Compound, Symmetry, System, Theory, Lowest zone-center optical phonon frequency (negative if imaginary) [cm-1]
ordered Ga0.8Al0.2As, "I-4, #82", +0.5% isotropic strain within the (001) plane, MACE-MPA-0 (machine-learned potential), 85.19